DFT results

Within DFT (r2SCAN), AcMg2NbN4 [Pmn2_1, orthorhombic] is found to have an EFG V_zz (Mg) of 0.89 ×10²¹ V/m², an asymmetry parameter η of the Mg EFG tensor of 0.57, a Mg quadrupolar coupling constant C_Q (absolute value) of 4.29 MHz, a max. NQR freq. (Mg) of 1.22 MHz, an EFG V_zz (Ac) of 23.3 ×10²¹ V/m² and an asymmetry parameter η of the Ac EFG tensor of 0.26.
Ti3Ni4Al [P4/mmm, tetragonal] was studied in DFT (r2SCAN), where its EFG V_zz (Ni) equals -1.30 ×10²¹ V/m², its asymmetry parameter η of the Ni EFG tensor equals 0.74, its Ni quadrupolar coupling constant C_Q (absolute value) equals 5.10 MHz, its max. NQR freq. (Ni) equals 2.77 MHz, its EFG V_zz (Al) equals 0.23 ×10²¹ V/m² and its asymmetry parameter η of the Al EFG tensor equals 0.00.
Within DFT (r2SCAN), ZrFe2P2 [I4/mmm, tetragonal] is found to have an EFG V_zz (Zr) of -3.75 ×10²¹ V/m², an asymmetry parameter η of the Zr EFG tensor of 0.00, a Zr quadrupolar coupling constant C_Q (absolute value) of 15.9 MHz, a max. NQR freq. (Zr) of 4.78 MHz, an EFG V_zz (Fe) of 0.33 ×10²¹ V/m² and an asymmetry parameter η of the Fe EFG tensor of 0.00.
TlAg2ScF6 [R-3] was studied in DFT (r2SCAN), where its EFG V_zz (Tl) equals 6.00 ×10²¹ V/m², its asymmetry parameter η of the Tl EFG tensor equals 0.00, its EFG V_zz (Ag) equals 6.82 ×10²¹ V/m², its asymmetry parameter η of the Ag EFG tensor equals 0.00, its EFG V_zz (Sc) equals -0.46 ×10²¹ V/m² and its asymmetry parameter η of the Sc EFG tensor equals 0.00.
Within DFT (r2SCAN), BaLa2Zn [P4/mmm, tetragonal] is found to have an EFG V_zz (Ba) of -8.31 ×10²¹ V/m², an asymmetry parameter η of the Ba EFG tensor of 0.00, a Ba quadrupolar coupling constant C_Q (absolute value) of 47.4 MHz, a max. NQR freq. (Ba) of 23.7 MHz, an EFG V_zz (La) of 9.00 ×10²¹ V/m² and an asymmetry parameter η of the La EFG tensor of 0.00.
Within DFT (r2SCAN), Sc6GeSi2S3 [C2/m, monoclinic] is found to have an EFG V_zz (Ge) of -3.84 ×10²¹ V/m², an asymmetry parameter η of the Ge EFG tensor of 0.15, a Ge quadrupolar coupling constant C_Q (absolute value) of 18.2 MHz, a max. NQR freq. (Ge) of 3.03 MHz, an EFG V_zz (Si) of -1.39 ×10²¹ V/m² and an asymmetry parameter η of the Si EFG tensor of 0.07.
Within r2SCAN+rVV10, C11H16ClNO3 [P-1, triclinic] is found to have an EFG V_zz (N) of 2.54 ×10²¹ V/m², an asymmetry parameter η of the N EFG tensor of 0.16, a N quadrupolar coupling constant C_Q (absolute value) of 1.26 MHz, a max. NQR freq. (N) of 0.994 MHz, an EFG V_zz (Cl) of -2.36 ×10²¹ V/m² and an asymmetry parameter η of the Cl EFG tensor of 0.93.
C7H13NO2S2 [P2_1, monoclinic] was studied in r2SCAN+rVV10, where its EFG V_zz (N) equals -9.58 ×10²¹ V/m², its asymmetry parameter η of the N EFG tensor equals 0.04, its N quadrupolar coupling constant C_Q (absolute value) equals 4.73 MHz and its max. NQR freq. (N) equals 3.60 MHz.
C18H18Cl2N2O2 [P-1, triclinic] was studied in r2SCAN+rVV10, where its EFG V_zz (O) equals 14.5 ×10²¹ V/m², its asymmetry parameter η of the O EFG tensor equals 0.64, its O quadrupolar coupling constant C_Q (absolute value) equals 8.99 MHz, its max. NQR freq. (O) equals 2.52 MHz, its EFG V_zz (N) equals -8.10 ×10²¹ V/m² and its asymmetry parameter η of the N EFG tensor equals 0.25.
Sr2FeGeN [P21/m] was studied in DFT (r2SCAN), where its EFG V_zz (N) equals -0.68 ×10²¹ V/m², its asymmetry parameter η of the N EFG tensor equals 0.80, its N quadrupolar coupling constant C_Q (absolute value) equals 0.335 MHz and its max. NQR freq. (N) equals 0.318 MHz.
Within DFT (r2SCAN), MgIr6Ga5 [Cmmm, orthorhombic] is found to have an EFG V_zz (Mg) of 0.08 ×10²¹ V/m², a Mg quadrupolar coupling constant C_Q (absolute value) of 0.373 MHz and a max. NQR freq. (Mg) of 0.112 MHz.
YNiGa2 [Cmmm] was studied in DFT (r2SCAN), where its EFG V_zz (Y) equals 3.14 ×10²¹ V/m², its asymmetry parameter η of the Y EFG tensor equals 0.17, its EFG V_zz (Ni) equals -1.83 ×10²¹ V/m², its asymmetry parameter η of the Ni EFG tensor equals 0.04, its Ni quadrupolar coupling constant C_Q (absolute value) equals 7.17 MHz and its max. NQR freq. (Ni) equals 3.59 MHz.
K3Tl2GaBr6 [C2/m, monoclinic] was studied in r2SCAN+rVV10, where its EFG V_zz (Tl) equals 0.59 ×10²¹ V/m², its asymmetry parameter η of the Tl EFG tensor equals 0.65, its EFG V_zz (Ga) equals 0.157 ×10²¹ V/m², its asymmetry parameter η of the Ga EFG tensor equals 0.27, its Ga quadrupolar coupling constant C_Q (absolute value) equals 0.651 MHz and its max. NQR freq. (Ga) equals 0.329 MHz.
Within DFT (r2SCAN), BaNi2As4 [I4/mmm, tetragonal] is found to have an EFG V_zz (Ba) of -5.85 ×10²¹ V/m², an asymmetry parameter η of the Ba EFG tensor of 0.00, a Ba quadrupolar coupling constant C_Q (absolute value) of 33.4 MHz, a max. NQR freq. (Ba) of 16.7 MHz, an EFG V_zz (Ni) of -0.56 ×10²¹ V/m² and an asymmetry parameter η of the Ni EFG tensor of 0.00.
KTl3Zn2F8 [P-3m1] was studied in DFT (r2SCAN), where its EFG V_zz (K) equals -4.27 ×10²¹ V/m², its asymmetry parameter η of the K EFG tensor equals 0.00, its K quadrupolar coupling constant C_Q (absolute value) equals 6.23 MHz, its max. NQR freq. (K) equals 3.11 MHz, its EFG V_zz (Zn) equals -0.66 ×10²¹ V/m² and its asymmetry parameter η of the Zn EFG tensor equals 0.00.
YPdIn6 [P4/mmm, tetragonal] was studied in DFT (r2SCAN), where its EFG V_zz (Y) equals 4.35 ×10²¹ V/m² and its asymmetry parameter η of the Y EFG tensor equals 0.00.
NiRuZnGe [Pmmm, orthorhombic] was studied in DFT (r2SCAN), where its EFG V_zz (Ge) equals -7.85 ×10²¹ V/m², its asymmetry parameter η of the Ge EFG tensor equals 0.55, its Ge quadrupolar coupling constant C_Q (absolute value) equals 37.2 MHz and its max. NQR freq. (Ge) equals 6.05 MHz.
PbHfBr6 [C2/m, monoclinic] was studied in r2SCAN+rVV10, where its EFG V_zz (Pb) equals 14.8 ×10²¹ V/m², its asymmetry parameter η of the Pb EFG tensor equals 0.75, its EFG V_zz (Hf) equals 2.34 ×10²¹ V/m², its asymmetry parameter η of the Hf EFG tensor equals 0.17, its Hf quadrupolar coupling constant C_Q (absolute value) equals 191 MHz and its max. NQR freq. (Hf) equals 40.7 MHz.
Within r2SCAN+U+rVV10, LiFe3Cl8 [C2/m, monoclinic] is found to have an EFG V_zz (Li) of -0.013 ×10²¹ V/m², an asymmetry parameter η of the Li EFG tensor of 0.36, a Li quadrupolar coupling constant C_Q (absolute value) of 0.012 MHz and a max. NQR freq. (Li) of 0.006 MHz.
Within DFT (r2SCAN), La2ZnGa3Al4 [P-4m2, tetragonal] is found to have an EFG V_zz (La) of 3.59 ×10²¹ V/m², an asymmetry parameter η of the La EFG tensor of 0.65, a La quadrupolar coupling constant C_Q (absolute value) of 17.9 MHz, a max. NQR freq. (La) of 3.66 MHz, an EFG V_zz (Zn) of -5.44 ×10²¹ V/m² and an asymmetry parameter η of the Zn EFG tensor of 0.00.
Ca2AgNiN2 [Pmmm, orthorhombic] was studied in DFT (r2SCAN), where its EFG V_zz (Ag) equals -24.2 ×10²¹ V/m², its asymmetry parameter η of the Ag EFG tensor equals 0.29, its EFG V_zz (Ca) equals 2.11 ×10²¹ V/m², its asymmetry parameter η of the Ca EFG tensor equals 0.42, its Ca quadrupolar coupling constant C_Q (absolute value) equals 2.08 MHz and its max. NQR freq. (Ca) equals 0.438 MHz.
ZrRh2Cu [P4/mmm] was studied in DFT (r2SCAN), where its EFG V_zz (Cu) equals -2.92 ×10²¹ V/m², its asymmetry parameter η of the Cu EFG tensor equals 0.00, its Cu quadrupolar coupling constant C_Q (absolute value) equals 15.5 MHz and its max. NQR freq. (Cu) equals 7.77 MHz.
Y2Pt4Ge3Si [P-4m2] was studied in DFT (r2SCAN), where its EFG V_zz (Y) equals 1.33 ×10²¹ V/m², its asymmetry parameter η of the Y EFG tensor equals 0.40 and its asymmetry parameter η of the Si EFG tensor equals 0.00.
Rb2H2Cl3F [Fmm2, orthorhombic] was studied in DFT (r2SCAN), where its EFG V_zz (Rb) equals 3.36 ×10²¹ V/m², its asymmetry parameter η of the Rb EFG tensor equals 0.13, its Rb quadrupolar coupling constant C_Q (absolute value) equals 10.9 MHz, its max. NQR freq. (Rb) equals 5.44 MHz, its EFG V_zz (F) equals 18.9 ×10²¹ V/m² and its asymmetry parameter η of the F EFG tensor equals 0.01.